CuPO4 in C2/c by DFT (r2SCAN) -> volume of the conventional unit cell 297.8 Å³, number of formula units Z 4, volume per atom 12.41 Å³
ordered HoOBr0.6Cl0.4 in P4/n, No. 85 by DFT (r2SCAN) -> volume of the conventional unit cell (60 atoms) 1295 Å³
LaC8 in P6/mmm by DFT (r2SCAN) -> volume of the conventional unit cell 101.7 Å³, number of atoms in the cell 9, volume per atom 11.30 Å³
B3Al2As4Sb in R3m, No. 160 by HSE03 -> volume of the conventional unit cell (hexagonal axes, 30 atoms) 543.7 Å³
CsLi2Sb in Pmmn, No. 59 by r²SCAN+rVV10 -> volume of the conventional unit cell 250.6 Å³, number of formula units Z 2
Tl2Cu2ThSe4 in C2/m, No. 12 by r²SCAN+rVV10 -> volume of the conventional unit cell (Z = 2) 455.9 Å³
SrAgSeF in P4/nmm, No. 129 by r²SCAN+rVV10 -> volume of the conventional unit cell (Z = 2) 158.2 Å³
Ba2TiSnO6 in Pmm2 by MACE-MPA-0 (machine-learned potential) -> volume of the conventional unit cell 140.0 Å³, number of atoms in the cell 10
CeWO4 in C2/c by DFT (PBEsol) -> volume of the conventional unit cell 304.7 Å³, number of formula units Z 4
LuAgSn in P63mc by DFT (r2SCAN) -> volume of the conventional unit cell (6 atoms) 136.7 Å³, volume per atom 22.78 Å³
Nb4WTe4 in I4/m, No. 87 by DFT (r2SCAN) -> volume of the conventional unit cell 429.1 Å³, number of formula units Z 2, volume per atom 23.84 Å³
Nb6Mn6Si4BAs in P-62m by DFT (r2SCAN) -> volume of the conventional unit cell (Z = 1) 252.9 Å³
As2Se3 in C2/m, No. 12 by HSE06+D3(BJ) -> volume of the conventional unit cell (Z = 4) 445.7 Å³
Zn5SeTe4 in R-3m by DFT (r2SCAN) -> volume of the conventional unit cell (hexagonal axes) 675.7 Å³, number of formula units Z 3, volume per atom 22.52 Å³
K2FeBr4 in P-1, No. 2 by r²SCAN+U -> volume of the conventional unit cell (14 atoms) 478.9 Å³
L12 PdPt3 by EAM (force field) -> volume of the conventional unit cell (Z = 1) 59.63 Å³
MgIrIn in Fddd, No. 70 by DFT (r2SCAN) -> volume of the conventional unit cell (48 atoms) 931.7 Å³
InGa5AsBi5 in P3m1 by DFT (r2SCAN) -> volume of the conventional unit cell (12 atoms) 376.8 Å³, volume per atom 31.40 Å³
Ta2SiSeTe in P3m1, No. 156 by rev-vdW-DF2 -> volume of the conventional unit cell 108.4 Å³, number of atoms in the cell 5, volume per atom 21.68 Å³
Ir24Zn24B in Pm, No. 6 by DFT (r2SCAN) -> volume of the conventional unit cell (Z = 1) 675.2 Å³
ZnAl5 in P63/mmc by DFT (PBEsol) -> volume of the conventional unit cell (Z = 2) 190.4 Å³
Hf2SnO6 in P21/c, No. 14 by r²SCAN+rVV10 -> volume of the conventional unit cell 840.2 Å³, number of atoms in the cell 72, volume per atom 11.67 Å³
Nb3MoRu4 in Pmmm, No. 47 by DFT (r2SCAN) -> volume of the conventional unit cell (Z = 1) 124.7 Å³
cubic TiLaO3 in Pm-3m, No. 221 by DFT (r2SCAN) -> volume of the conventional unit cell (Z = 1) 60.97 Å³